DFT results

r²SCAN gives K3CoAs2 (space group C2/m) an enthalpy of formation of -0.3 eV/atom.

r²SCAN gives Mn3Cr2O8 (space group C2/m) a largest atomic magnetic moment of 3.62 μ_B, a μ_0M_s of 0.04 T, an absolute DOS spin polarization at E_F of 24 % and a magnetic energy difference ΔE = E_other − E_FM (lowest-energy other order) of -36 meV per magnetic atom.

PBE predicts that a (101) slab of Pt2Be (space group I4/mmm) has a surface energy of 1.9 J/m2.

r2SCAN with spin-orbit coupling gives SbB3S6 (space group R3) a r2SCAN spin splitting at the valence band maximum of 0.000 meV, a conduction-band-edge spin splitting calculated with r²SCAN of 55 meV and a ΔE_valley (VBM, r2SCAN) of 0.000 meV.